Ba1 Cu1 O6 Se2 [Pmn2₁] | HSE06 | sizes of the largest moments within atomic spheres (Cu) 0.76 μB | sizes of the largest moments within atomic spheres (O) 0.10 μB
Pd2 Sr1 Ti1 [P4/mmm] | r2SCAN | interband ε2 (0.5 eV) 35 | interband ε2 (0.75 eV) 49 | interband ε2 (1 eV) 37 | interband ε2 (1.25 eV) 23 | interband ε2 (1.5 eV) 22 | interband ε2 (2 eV) 13
Mg3 Se3 Te1 Zn1 [Cm] | r2SCAN | calculated band gap 2.08 eV
Tl2Mg(SO4)2·6H2O [P21/c] | r2SCAN | electron mass (at 4° from a) 0.68 m_e | electron mass (at 4° from the normal to the ab plane) 0.95 m_e | electron mass (along b) 2.1 m_e
YWN3 [P21/m], electrons | HSE06 + SOC | highest power factor over relaxation time (300 K) 3.5 ×10¹⁰ W/(m K² s) | highest power factor over relaxation time (600 K) 9.2 ×10¹⁰ W/(m K² s) | highest power factor over relaxation time (900 K) 15 ×10¹⁰ W/(m K² s)
Fe2 O12 S4 Sr1 [P2/m] | r2SCAN+U | mean phonon frequency (Sr) 117 cm-1 | mean phonon frequency (Fe) 238 cm-1 | mean phonon frequency (S) 498 cm-1 | mean phonon frequency (O) 451 cm-1
Ag (111) deposited on Li₃PO₄ (110) | r2SCAN+rVV10 with HSE06 band edges | electron barrier 4.82 eV
Cd1 Cs1 S3 Y1 [Cmcm] | r2SCAN+rVV10 shifted to the HSE06 gap | refractive index at long wavelengths 2.17 | electronic permittivity 4.71 | refractive index at 589 nm 2.26 | birefringence at long wavelengths 0.105 | birefringence at 589 nm 0.127 | Abbe number 17
C22H24N4O4Zn [P-1], H vacancy, site 2i at 0.35 0.5 0.93 | r2SCAN+rVV10 with HSE06 band edges | zero phonon line (hole capture at charge 0) 1.93 eV
Ca1 Cs2 O12 P4 [I4̄] | r2SCAN | energy of formation -2.56 eV/atom
O5 Ti4 [I4/m], (310)-oriented surface | r2SCAN | work function 2.15 eV
Li3FeO4 [P2/c] | r2SCAN+U shifted to the HSE06 gap | refractive index at long wavelengths 2.53 | electronic permittivity 6.40 | refractive index at 589 nm 2.85 | birefringence at long wavelengths 0.234 | birefringence at 589 nm 0.356 | onset of direct absorption at 1 per μm 2.84 eV
Mg1 O25 Ti14 [C2/c] | r2SCAN+U | energy above hull 3 meV/atom | density 3.87 g/cm³
O5 Pb2 Te1 [C2/c], (100)-oriented surface | r2SCAN | surface ionization energy 5.94 eV
HgGa4Sb4Te [R3m] | PBEsol | calculated gap between filled and empty levels 0.000 eV
cubic perovskite RbCdF₃, electron carriers | HSE06 + SOC | Seebeck coefficient at 600 K (doping 1e+18 per cm³) -479 μV/K | Seebeck coefficient at 600 K (doping 1e+19 per cm³) -284 μV/K | Seebeck coefficient at 600 K (doping 1e+20 per cm³) -113 μV/K